MACE-MPA-0 (machine-learned potential) gives AlB2-type tungsten diboride in P6/mmm, #191 a unit cell volume of 26.26 Å³, a number of atoms in the cell of 3 and a volume per atom of 8.754 Å³.
HISS gives CoSe2 (cobalt diselenide) in C2/m, #12 a cell volume (Z = 6) of 303.6 Å³.
DFT (PBE) gives Ba4Hg3 in I-43d, #220 a unit-cell volume (28 atoms) of 1183 Å³.
HSEsol gives CsCuTe in P63/mmc, #194 a volume of the unit cell (6 atoms) of 195.5 Å³ and a volume per atom of 32.58 Å³.
MACE-MPA-0 (machine-learned potential) gives KRbSn2O3 in R-3m, #166 a unit cell volume (hexagonal axes, Z = 3) of 514.8 Å³.
MACE-MPA-0 (machine-learned potential) gives NiAgCu4 in P-3m1 a unit cell volume (Z = 1) of 77.76 Å³.
optB86b-vdW gives ThMn12-type titanium beryllide a unit-cell volume of 221.5 Å³, a number of atoms in the cell of 26 and a volume per atom of 8.520 Å³.
DFT (r2SCAN) predicts that SrCu2Sn2Bi4 in P21/m, #11 has a cell volume (36 atoms) of 1018 Å³.
r2SCAN+D3(BJ) gives Zr3TiSe2Te6 in P2/m, #10 a volume of the unit cell of 346.4 Å³ and a number of formula units Z of 1.
DFT (r2SCAN) predicts that SrYCuS3 in Cmcm, #63 has a unit-cell volume (Z = 4) of 522.9 Å³ and a volume per atom of 21.79 Å³.
DFT (PBEsol) gives HfTiIr2Au2Ga2 in P-4m2, #115 a cell volume of 125.5 Å³, a number of formula units Z of 1 and a volume per atom of 15.69 Å³.
DFT (PBEsol) gives ScCuTe2 in R3m, #160 a unit-cell volume (hexagonal axes, 12 atoms) of 306.1 Å³ and a volume per atom of 25.51 Å³.